Calculated properties

crystal & symmetry & theory & result \\
\hline
Sr(ClO3)2 & Fdd2 & r2SCAN & hole effective mass along the a axis 5.3 m0; effective mass of holes in the b direction 9.4 m0; hole eff. mass (c direction) 15 m0 \\
1T-TaS₂/ML tin monosulfide & - & r2SCAN+rVV10 & W_ad (unrelaxed) 0.388 J/m^2; sheet-to-surface distance 2.98 Å; WF of the contact 5.19 eV \\